DFT results

We ran DFT-r2SCAN on SrMgPtAg [R3m, No. 160] and found that its reflection dip wavelength λ_dip is 450 nm and its dip reflectance is 42 %.

We ran r2SCAN+rVV10 on ScTe (scandium monotelluride) [P4/nmm, No. 129] and found that its R(450 nm) is 28 %, its R(550 nm) is 21 %, its R(633 nm) is 20 % and its R(650 nm) is 21 %.

We ran DFT (LDA) on ordered CuBS1.5Se0.5 [C2, No. 5] and found that its electron band mass is 0.44 m_e.

We ran r2SCAN+rVV10 on BaMnSn2Se4 [Cmcm] (remark: has imaginary modes; without LO-TO splitting) and found that its highest phonon wavenumber at q = 0 (without LO–TO splitting) is 234 1/cm.

We ran r2SCAN+rVV10 on LuSeBr [Pmmn, No. 59] and found that its Lu–Br nearest-neighbor distance is 2.75 angstrom and its Lu–Se nearest-neighbor distance is 2.77 angstrom.

When Ba2OsBiO6 [R-3] (at 3 GPa) is calculated with mBEEF (remark: not the ground state), the maximum local spin moment is 2.094 μB.

We ran r2SCAN+rVV10 on a CaMoO4(001) (I41/a)/Cu2ZnSnS4(001) (I-4) junction, coincidence cell 2 and found that its work of separation (WoS) is 0.696 J m⁻², its minimum atom–atom distance between film and substrate is 2.08 angstrom and its interface dipole (ID) is -0.517 eV.

When C11H11ClN2O2S [P-1, No. 2] is calculated with r2SCAN+rVV10, the ΔHf is -0.15 eV atom⁻¹.

When Sc11Ge10 [I4/mmm, No. 139] is calculated with DFT-r2SCAN, the mean energy for a set of vacant lattice sites is 0.70 eV.

When Ag2MgGeSe4 [I-4] is calculated with r2SCAN+rVV10, the phonon thermal conductivity κph in the direction where it is highest, from the Boltzmann equation with r2SCAN at 300 K is 0.43 W/(m K).

When Ag2CdGeTe3Se [Cm, No. 8] is calculated with DFT-r2SCAN, the Te–neighbour distance averaged over the 4 closest atoms is 2.757 angstrom and the Se–neighbour distance averaged over the 4 closest atoms is 2.603 angstrom.

When CaMg2Ir [Pnma, No. 62] is calculated with DFT-r2SCAN, the ε1 at 633 nm is -4.8 and the imaginary part of the dielectric function at 633 nm is 15.